compound; symmetry; case; functional; remark; result
Mg2Ni3Ga4; Fmmm; -; r²SCAN; -; "Ni–Ga nearest-neighbor distance 2.41 Å; nearest-neighbour spacing d(Mg–Mg) 2.79 Å"
Sc5Sn3; P63/mcm; -; r2SCAN, with independent particles; -; "film k at 365 nm 1.81; film RI at 365 nm 2.39"
YPt2Cu; P4/mmm; lattice fixed to that of YPt2Pd; r²SCAN; -; "basal-plane ρλ 23.49 10⁻¹⁶ Ω m²; (ρλ)_c 21.47 10⁻¹⁶ Ω m²"
C2H14F4O5TeZr; P-1; -; DD-RSH-CAM; -; theoretical energy gap 7.79 eV
Rb3PbGe2Cl9; P-3m1; -; r2SCAN shifted to the HSE06 gap + spin-orbit coupling; -; "long-wavelength limit of the optical refractive index n_∞ 2.22; optical dielectric constant 4.92; index of refraction n for 589 nm light 2.51; Δn(λ → ∞) 0.013; birefringence (λ = 589 nm) 0.059; E_onset (direct absorption, α = 1/μm) 1.22 eV"
Cu(111) on SrO(001) (rock salt structure); -; -; r2SCAN+rVV10; -; interfacial distance 2.59 Å
Sb3O2F5; P2/c; -; r2SCAN and r2SCAN+rVV10; has imaginary modes; static relative permittivity 13.4
cubic YMg (110) on top of cubic yttrium dihydride (111), fit 2; -; -; r2SCAN+rVV10; -; "work per unit area to separate the interface into two free surfaces 1.44 J/m^2; shortest interatomic distance across the interface 2.25 Å; contact potential difference Φ(YMg) − Φ(YH2) 0.886 eV"